Simulation summary

B1 F1 H5 N1 (Cmc2₁)
functional: HSE06+D3
remark: doubtful: two programs disagree under rev-vdW-DF2
volume: 8 Å³/atom

RbDyS₂(0001)/Ta₃N₅(001) heterointerface
functional: r2SCAN+rVV10 with HSE06 band edges
remark: 4f levels left out
valence offset (film less substrate): 1.87 eV
conduction offset (film less substrate): 2.78 eV

monoclinic hafnium oxide, hafnium-site silicon complexed with hafnium-site tantalum
functional: r²SCAN
binding energy (positive if they attract) (Si_Hf(+1) + Ta_Hf(+1) → Si_Hf–Ta_Hf(+2)): 0.10 eV
binding energy (positive if they attract) (Si_Hf(0) + Ta_Hf(+1) → Si_Hf–Ta_Hf(+1)): 0.37 eV
binding energy (positive if they attract) (Si_Hf(0) + Ta_Hf(0) → Si_Hf–Ta_Hf(0)): 0.39 eV
binding energy (positive if they attract) (Si_Hf(-1) + Ta_Hf(0) → Si_Hf–Ta_Hf(-1)): 0.19 eV

GaP(110)/RuS₂(100), fit 2
functional: r2SCAN+rVV10
work of separation: 1.20 J/m²
shortest distance across: 2.25 Å
interface dipole: 0.291 eV

TlCu2F8 (I422)
functional: r²SCAN
volume: 13 Å³/atom

Br6 Ni1 Rb1 Ru1 (P312)
functional: r2SCAN+U+rVV10
theoretical least direct gap: 0.60 eV

Sc3 Y1 (Pmmn)
functional: r²SCAN
formation energy: 0.0 eV/atom

Al4 Ir1 Rh2 (Cmmm)
functional: MACE-MPA-0 (machine-learned potential)
shear modulus (Hill average): 91.60 GPa
Young's modulus (Hill average): 234.1 GPa
Poisson's ratio (Hill average): 0.278
longitudinal speed of sound in a polycrystal: 6.110 km/s
transverse speed of sound in a polycrystal: 3.388 km/s
elastic Debye temperature: 455.2 K

BaW2O4(AsO4)2 (P21/c)
functional: r²SCAN
shear modulus: 35 GPa
Young's modulus: 88 GPa

Pt2 Ru3 (C2/m)
functional: r²SCAN
states at the Fermi level per eV per atom of its element (Ru 4d): 1.25
states at the Fermi level per eV per atom of its element (Pt 5d): 0.64

9R-zinc sulfide
functional: MS2
mean electron effective mass: 0.19 m_e
measured: ZnS (phase not stated): electron mass = 0.28 m_e (300 K)

AuSbTe2 (R-3m)
functional: r2SCAN+rVV10
width of hyperbolic range: 0.00 eV
mean interband ε2 from 800 to 2500 nm: 62

C15 LaCo₂ (Fd3̄m)
functional: optB88-vdW
remark: without LO-TO splitting
highest zone-center phonon frequency: 198 cm-1

Li1 Lu1 Mg1 N2 (P3m1)
functional: HSE
theoretical band gap: 3.3 eV

Au2 Br6 Pu1 (C2/c)
functional: r2SCAN+rVV10
volume: 31 Å³/atom

Au3 Cu1 La4 (Pmm2)
functional: r²SCAN
absorption of a small sphere in water (400 to 700 nm): 30 μm²/μm³
absorption of a small sphere in water (700 to 1350 nm): 5.5 μm²/μm³

MgCuO2 (P4/mmm)
functional: GGA-PBEsol
density of states within about 0.4 eV of the Fermi level: 0.343 states/eV per atom
energy of mixing from MgO and CuO in the Fm-3m structure: -31.37 meV/atom

C₃H₇PO₂ (P1̄)
functional: HSE06+D3
theoretical band gap: 5.7 eV

interface of Ga₀.₆₂₅In₀.₃₇₅As with AlSb₀.₃₇₅As₀.₆₂₅ (substrate: In₀.₃₇₅Al₀.₆₂₅As(001))
functional: HSE06 + spin-orbit coupling
electron barrier from the first layer into the second: 0.745 eV
hole barrier from the first layer into the second: 0.0836 eV
theoretical first layer's gap: 0.726 eV
theoretical second layer's gap: 1.55 eV

Ge2 Mg1 Th1 (I4/mmm)
functional: r²SCAN
electrons per atom (filled shells, Ge 4p): 3.1
band centre from the Fermi level (filled shells, Ge 4p): -2.23 eV

dhcp aluminum
functional: GGA-PBEsol
density of states within about 0.2 eV of the Fermi level: 0.401 states/eV per atom
mean Fermi velocity: 12.99 10⁵ m/s

Cr3 Ir1 Zr2 (Cmcm), 193Ir Mössbauer resonance
functional: r²SCAN
isomer shift against Ir metal (Ir): 1.78 mm/s

Cu2WS4 (P-42m)
functional: r2SCAN and r2SCAN+rVV10
highest polar longitudinal frequency: 456 cm-1

antimony (R3̄m)
functional: r2SCAN+D4
density: 6.23 g/cm³
states at Fermi level: 0.135 per eV per atom
measured: Sb (grey, R-3m): density = 6.69 g/cm³

Po2 Sc1 Tl1 (R3̄m)
functional: r2SCAN+rVV10
electrons per atom (filled shells, Po 6p): 4.5
band centre from the Fermi level (filled shells, Po 6p): -3.09 eV

Co1 K1 Ni2 O6 (Cmcm)
functional: r2SCAN+U
bulk modulus: 76 GPa

Fe2 Se27 Zn25 (I4̄m2), intermediate defect pair
functional: PBEsol+DMFT
largest lasting moment of a d shell in the paramagnet: 3.839 μB
largest instantaneous moment of a d shell: 3.865 μB

Be1 Bi1 H1 Sr1 (P3̄m1)
functional: G0W0 with spin-orbit coupling
theoretical band gap: 0.9 eV

Fe4 Pd5(301) surface (I4/mmm)
functional: r²SCAN
surface energy: 1.6 J/m2

Mg7 Y1 (Fm3̄m)
functional: r²SCAN
electrons per atom (filled shells, Y 4d): 3.1
band centre from the Fermi level (filled shells, Y 4d): -1.02 eV

Au1 Ba6 N1 Zn2 (P2₁/c)
functional: r²SCAN
theoretical band gap with spin-orbit coupling: 0.00 eV

C2 Hf3 N2 Zr1 (P4mm), carbon-site phosphorus (next to 5 Hf and 1 Zr), 1-in-8 replacement
functional: GGA-PBEsol
lattice constant a: 3.256 Å
lattice constant c: 9.225 Å
mean distance from the doped site to its 6 nearest neighbours: 2.417 Å
change in volume per atom: 2.677 %